Computed values

crystal; space group; functional; result
SrCaMgAg; No. 216; DFT-r2SCAN; "modulus of rigidity (G) 9.9 GPa; Young modulus 26.5 GPa; Poisson's ratio ν 0.34; crystal density 3.54 g cm⁻³; bulk modulus 26.9 GPa; universal anisotropy index A^U 0.06"
YScTi2Ge2; No. 99; DFT-r2SCAN; "modulus of rigidity (G) 61.0 GPa; Young modulus 151 GPa; Poisson's ratio ν 0.24; crystal density 5.21 g cm⁻³; bulk modulus 96.5 GPa; universal anisotropy index A^U 0.63"
V10Si6B; No. 162; DFT-r2SCAN; "modulus of rigidity (G) 147 GPa; Young modulus 358 GPa; Poisson's ratio ν 0.22; crystal density 5.42 g cm⁻³; bulk modulus 213 GPa; universal anisotropy index A^U 0.10"
BaMgF6; No. 12; DFT-r2SCAN; "modulus of rigidity (G) 20.0 GPa; Young modulus 53.5 GPa; Poisson's ratio ν 0.34; crystal density 3.92 g cm⁻³; bulk modulus 54.0 GPa; universal anisotropy index A^U 3.8"
Zr2CrCo3; No. 166; DFT-r2SCAN; "modulus of rigidity (G) 52.1 GPa; Young modulus 139 GPa; Poisson's ratio ν 0.34; crystal density 7.86 g cm⁻³; bulk modulus 139 GPa; universal anisotropy index A^U 1.3"
HfZr2Al12C12; No. 156; DFT-r2SCAN; "modulus of rigidity (G) 119 GPa; Young modulus 292 GPa"
Sc3RhIn3Sn2; No. 189; DFT-r2SCAN; "modulus of rigidity (G) 44.3 GPa; Young modulus 113 GPa; Poisson's ratio ν 0.27; crystal density 6.90 g cm⁻³; bulk modulus 81.8 GPa; universal anisotropy index A^U 0.12"
Pr2N; P-3m1; DFT-r2SCAN; "modulus of rigidity (G) 18 GPa; Young modulus 48 GPa"
full-Heusler Sr2AuBi; -; r2SCAN+rVV10; "modulus of rigidity (G) 23.5 GPa; Young modulus 59.2 GPa; Poisson's ratio ν 0.26; crystal density 7.80 g cm⁻³; bulk modulus 40.8 GPa; universal anisotropy index A^U 0.46"
Rh7Ga; Fm-3m; DFT-r2SCAN; "modulus of rigidity (G) 133 GPa; Young modulus 342 GPa"
La2Ga6Sn; No. 164; DFT-r2SCAN; "modulus of rigidity (G) 36.4 GPa; Young modulus 92.8 GPa; Poisson's ratio ν 0.27; crystal density 6.96 g cm⁻³; bulk modulus 68.1 GPa; universal anisotropy index A^U 0.45"
AgMg2GaSe4; No. 121; r2SCAN+rVV10; "modulus of rigidity (G) 17.0 GPa; Young modulus 46.3 GPa; Poisson's ratio ν 0.36; crystal density 4.45 g cm⁻³; bulk modulus 54.9 GPa; universal anisotropy index A^U 1.1"